{"formula": "YRhGe2", "sg": "Immm", "xc": "r2SCAN", "relative increase in electrical resistivity with temperature at room temperature [% per K]": 0.35, "electrical resistivity at 77 K [μΩ-cm]": 6.4, "electrical resistivity ρ at room temperature of a 8 nm wire oriented along the most favourable of the three axes [μΩ-cm]": 23, "current-weighted carrier mean free path ℓ (300 K) [nm]": 7.8, "Drude relaxation time at room temperature [fs]": 13, "electron thermal conductivity ke at room temperature (WF law) [W/(m·K)]": 20}
{"formula": "CaAl₄", "sg": "I4/mmm, #139", "xc": "r2SCAN", "relative increase in electrical resistivity with temperature at room temperature [% per K]": 0.37, "electrical resistivity at 77 K [μΩ-cm]": 3.9, "electrical resistivity ρ at room temperature of a 8 nm wire oriented along the most favourable of the three axes [μΩ-cm]": 34, "current-weighted carrier mean free path ℓ (300 K) [nm]": 8.9, "Drude relaxation time at room temperature [fs]": 9.7, "electron thermal conductivity ke at room temperature (WF law) [W/(m·K)]": 32}
{"formula": "Sr₂Pd₄Ga₃Al", "sg": "P-4m2, #115", "xc": "r2SCAN", "relative increase in electrical resistivity with temperature at room temperature [% per K]": 0.35, "electrical resistivity at 77 K [μΩ-cm]": 6.1, "electrical resistivity ρ at room temperature of a 8 nm wire oriented along the most favourable of the three axes [μΩ-cm]": 38, "current-weighted carrier mean free path ℓ (300 K) [nm]": 5.2, "Drude relaxation time at room temperature [fs]": 6.9, "electron thermal conductivity ke at room temperature (WF law) [W/(m·K)]": 25}
{"formula": "ordered Zr₀.₅Ti₀.₅N", "sg": "R-3m, #166", "xc": "r2SCAN", "relative increase in electrical resistivity with temperature at room temperature [% per K]": 0.42, "electrical resistivity at 77 K [μΩ-cm]": 1.8, "electrical resistivity ρ at room temperature of a 8 nm wire oriented along the most favourable of the three axes [μΩ-cm]": 28, "current-weighted carrier mean free path ℓ (300 K) [nm]": 3.7, "Drude relaxation time at room temperature [fs]": 4.4, "electron thermal conductivity ke at room temperature (WF law) [W/(m·K)]": 37}
{"formula": "half-Heusler MgCuSb", "sg": "F-43m, #216", "xc": "r2SCAN", "relative increase in electrical resistivity with temperature at room temperature [% per K]": 0.36, "electrical resistivity at 77 K [μΩ-cm]": 4.3, "electrical resistivity ρ at room temperature of a 8 nm wire oriented along the most favourable of the three axes [μΩ-cm]": 80, "current-weighted carrier mean free path ℓ (300 K) [nm]": 27, "Drude relaxation time at room temperature [fs]": 40, "electron thermal conductivity ke at room temperature (WF law) [W/(m·K)]": 28}
{"formula": "ordered TiSb₀.₅P₀.₅", "sg": "P6₃/mmc, #194", "xc": "r2SCAN", "relative increase in electrical resistivity with temperature at room temperature [% per K]": 0.40, "electrical resistivity at 77 K [μΩ-cm]": 2.9, "electrical resistivity ρ at room temperature of a 8 nm wire oriented along the most favourable of the three axes [μΩ-cm]": 64, "current-weighted carrier mean free path ℓ (300 K) [nm]": 12, "Drude relaxation time at room temperature [fs]": 31, "electron thermal conductivity ke at room temperature (WF law) [W/(m·K)]": 23}